DFT results

Crystal & Space group & Method & Remark & Magnetic moment per formula unit [μB] \\
\hline
Ta$_{2}$VO$_{6}$ & Pbcn & r²SCAN+U & - & 0.00 \\
Na$_{2}$SrCoO$_{4}$ & I$\bar{4}$ & GGA-PBEsol & other calculations of this phase find no net moment & 3.00 \\
antiperovskite Gd$_{3}$AlC & - & r²SCAN & - & 0.00 \\
Ga$_{3}$AlO$_{6}$ & P$\bar{1}$ & r²SCAN & - & 0.00 \\
CdMnS$_{2}$ & R3m & HSE & - & 0.00 \\
CuSnF5 & C2/c & r²SCAN & - & 0.00 \\
Zr$_{36}$ReAl$_{17}$C$_{18}$ & Amm2 & r²SCAN & the magnetic order is undecided & 0.85 \\
W(AsO3)(AsO4) & P-3 & r²SCAN+U & - & 0.00 \\
Hf$_{2}$IrGa$_{8}$ & P4/mmm & r²SCAN & - & 0.00 \\
Bi$_{2}$UO$_{6}$ & P$\bar{3}$m1 & r²SCAN & - & 0.00 \\
MnFeO$_{2}$(OH)$_{2}$ & Fdd2 & r²SCAN & - & 1.00 \\
CeSn$_{3}$ & Pm$\bar{3}$m & r²SCAN & the magnetic order is undecided & 1.05 \\
tetragonal spinel CoMn$_{2}$O$_{4}$ & - & r²SCAN+U & the magnetic order is undecided & 0.00 \\
Sc$_{6}$Hf$_{4}$C$_{8}$Bi & P2/m & r²SCAN & the magnetic order is undecided & 0.95 \\
Ca$_{2}$GaSbN$_{4}$ & Pmn2$_{1}$ & r²SCAN & - & 0.00 \\
Ba$_{4}$TiSn$_{2}$RuO$_{12}$ & R$\bar{3}$m & BEEF-vdW & another spin order may be lower & 2.0 \\